Computed values

Q: What does r2SCAN meta-GGA give for monoclinic rubidium molybdate?
A: The electron Fröhlich coupling constant is 8.85, the hole polaron coupling constant (Froehlich alpha) is 11.2 and the average ħω_LO is 27 meV.

Task: estimate the r2SCAN meta-GGA result for Ho₄CoCd in F-43m.
Answer: incompressibility 62 GPa

Task: estimate the r²SCAN and r²SCAN+rVV10 result for La3AsS6 in Cmc21 (remark: signs depend on the cell's orientation).
Answer: optical-phonon contribution to the Pockels tensor element r33 7.47 pm/V, optical-phonon contribution to the Pockels tensor element r23 0.55 pm/V, optical-phonon contribution to the Pockels tensor element r51 -0.60 pm/V, optical-phonon contribution to the Pockels tensor element r13 -0.22 pm/V and optical-phonon contribution to the Pockels tensor element r42 -0.32 pm/V

Task: estimate the r2SCAN meta-GGA result for TiCo4Al5 in P4/mmm.
Answer: V_zz(Ti) 2.53 ×10²¹ V/m², EFG asymmetry parameter η at the Ti site 0.24, Ti quadrupolar coupling constant C_Q (absolute value) 15.1 MHz and Ti NQR frequency ν_NQR (highest line) 3.21 MHz

Task: estimate the SevenNet-l3i5 (machine-learned potential) result for a neutral Ag vacancy defect (site 2 of 2) in LiAg₂SbS₄ in I-4 (32-atom supercell, referenced to the pure elements).
Answer: formation energy 1.03 eV

Task: estimate the r²SCAN+U result for TlCeIn2Cl6 in R3.
Answer: cell volume per atom 34.1 Å3/atom

Q: What does r2SCAN meta-GGA give for MgNi7P2 in I4/mmm?
A: The bare plasma frequency ω_pl is 3.86 eV, the √⟨v_F²⟩ is 4.10 ×10⁵ m/s, the resistivity–mean free path product (ρλ) is 14.9 ×10⁻¹⁶ Ω m², the minimum unscreened plasma frequency is 3.81 eV, the largest intraband plasma frequency is 3.98 eV and the resistivity–mean free path product along the best axis is 14.9 ×10⁻¹⁶ Ω m².

Q: What does r²SCAN+rVV10 give for MoGa₃Al in R-3m?
A: The shear modulus μ is 70 GPa and the Young's modulus is 170 GPa.

Task: estimate the r²SCAN+rVV10 result for AgGaGeSe₄ in I-4.
Answer: m_e* (∥ ab) 0.17 m0 and electron effective mass along [001] 0.27 m0

Task: estimate the r²SCAN with HSE06 band edges result for diamond(001) with a NbC overlayer (remark: this method failed its lab check).
Answer: electron Schottky barrier 4.29 eV and hole Schottky barrier 1.01 eV

Q: What does r2SCAN meta-GGA give for SrZnOTe in P6₃mc (at a temperature of 300 K)?
A: The lattice thermal conductivity along the a axis is 5.9 W/m·K, the b-axis lattice thermal conductivity is 5.9 W/m·K and the c-axis lattice thermal conductivity is 2.3 W/m·K.

Q: What does r²SCAN with HSE06 band edges give for a Se vacancy defect in Cu₂Ga₂SeS₃ in C2?
A: The zero-phonon energy for hole capture at a centre of charge -1 is 1.52 eV, the Franck–Condon relaxation energy on hole trapping by the -1 charge state is 0.47 eV, the average phonon energy for hole capture in charge state -1 is 12 meV, the classical nonradiative hole-trapping barrier (defect charge -1 before capture) is 0.59 eV, the photoluminescence peak energy for radiative recombination of a valence-band hole with the defect in charge state -1 is 1.05 eV and the FWHM at room temperature of the luminescence from hole capture by a centre of charge -1 is 0.37 eV.